Computed values

formula; space group; case; theory; result
MgCN2; No. 194; at a temperature of 300 K; r²SCAN; median vg (heat carriers) 4.5 km/s
W2BaO6; No. 12; at a temperature of 300 K; r2SCAN+U; "median group velocity of heat-carrying phonons along the direction of highest thermal conductivity 1.9 km/s; median τph (heat carriers, highest-κ direction) 6.1 ps"
BaLaON; Pca21; at 300 K; r²SCAN; "median speed of heat-carrying phonons along the lowest-κ direction 1.5 km/s; median relaxation time of heat-carrying phonons along the lowest-κ direction 16 ps"
RhPS4; No. 2; at a temperature of 300 K; r2SCAN+rVV10; "median group velocity of heat-carrying phonons along the direction of highest thermal conductivity 4.2 km/s; median τph (heat carriers, highest-κ direction) 11 ps"
TiK2O3; No. 63; at a temperature of 300 K; r²SCAN; "median group velocity of heat-carrying phonons along the direction of highest thermal conductivity 3.7 km/s; median τph (heat carriers, highest-κ direction) 0.47 ps"
CrSBr; No. 59; at a temperature of 300 K; r2SCAN+rVV10; "median speed of heat-carrying phonons along the lowest-κ direction 0.85 km/s; median relaxation time of heat-carrying phonons along the lowest-κ direction 16 ps"
CdCl2-type NiI2; R-3m; at 300 K; r2SCAN+U+rVV10; "median speed of heat-carrying phonons along the lowest-κ direction 1.1 km/s; median relaxation time of heat-carrying phonons along the lowest-κ direction 32 ps"
In2Te3; No. 44; at a temperature of 600 K; r2SCAN+rVV10; "median group velocity of heat-carrying phonons along the direction of highest thermal conductivity 1.1 km/s; median τph (heat carriers, highest-κ direction) 4.9 ps"
IrPt2O6; No. 12; at a temperature of 300 K; r2SCAN+rVV10; "median speed of heat-carrying phonons along the lowest-κ direction 1.0 km/s; median relaxation time of heat-carrying phonons along the lowest-κ direction 68 ps"
SrMg3C4O12; No. 155; at a temperature of 600 K; r²SCAN; median vg (heat carriers) 2.6 km/s
Ca2PdO4; Pbam; at 300 K; r²SCAN; "median group velocity of heat-carrying phonons along the direction of highest thermal conductivity 3.2 km/s; median τph (heat carriers, highest-κ direction) 7.1 ps"
Ti2O9P2; No. 2; at a temperature of 300 K; r²SCAN; median speed of heat-carrying phonons along the lowest-κ direction 1.2 km/s
patronite VS4; C2/c; at 300 K; r2SCAN+rVV10; "median group velocity of heat-carrying phonons along the direction of highest thermal conductivity 3.6 km/s; median τph (heat carriers, highest-κ direction) 9.8 ps"
ZrMgBa2S5; No. 36; at a temperature of 300 K; r2SCAN+rVV10; "median group velocity of heat-carrying phonons along the direction of highest thermal conductivity 1.6 km/s; median τph (heat carriers, highest-κ direction) 6.1 ps"
Gd2GeI2; No. 164; at a temperature of 300 K; r2SCAN+rVV10; "median group velocity of heat-carrying phonons along the direction of highest thermal conductivity 1.4 km/s; median τph (heat carriers, highest-κ direction) 23 ps"
RhF4; Fdd2; at 600 K; r²SCAN; "median speed of heat-carrying phonons along the lowest-κ direction 1.5 km/s; median relaxation time of heat-carrying phonons along the lowest-κ direction 8.8 ps"
ZrNiBa2S5; No. 36; at a temperature of 300 K; r2SCAN+rVV10; "median group velocity of heat-carrying phonons along the direction of highest thermal conductivity 1.7 km/s; median τph (heat carriers, highest-κ direction) 7.3 ps"
Hf2TeS6; C2/m; at 300 K; r2SCAN+rVV10; "median speed of heat-carrying phonons along the lowest-κ direction 1.7 km/s; median relaxation time of heat-carrying phonons along the lowest-κ direction 38 ps"
Pd4SrO8; No. 166; at a temperature of 300 K; r²SCAN; "median speed of heat-carrying phonons along the lowest-κ direction 1.8 km/s; median relaxation time of heat-carrying phonons along the lowest-κ direction 21 ps"
Sr5Si2P6; Pbam; at 600 K; r2SCAN+rVV10; "median group velocity of heat-carrying phonons along the direction of highest thermal conductivity 1.9 km/s; median τph (heat carriers, highest-κ direction) 2.8 ps"
NiBi2O6; No. 58; at a temperature of 600 K; r2SCAN+U; "median group velocity of heat-carrying phonons along the direction of highest thermal conductivity 2.2 km/s; median τph (heat carriers, highest-κ direction) 12 ps"
InYTeSe; No. 160; at a temperature of 300 K; r2SCAN+rVV10; "median speed of heat-carrying phonons along the lowest-κ direction 0.98 km/s; median relaxation time of heat-carrying phonons along the lowest-κ direction 10 ps"
Ga4MnO8; No. 12; at a temperature of 300 K; r2SCAN+U; "median speed of heat-carrying phonons along the lowest-κ direction 2.6 km/s; median relaxation time of heat-carrying phonons along the lowest-κ direction 23 ps"
Al5P3S3; Pmm2; at 600 K; r²SCAN; "median group velocity of heat-carrying phonons along the direction of highest thermal conductivity 2.8 km/s; median τph (heat carriers, highest-κ direction) 11 ps"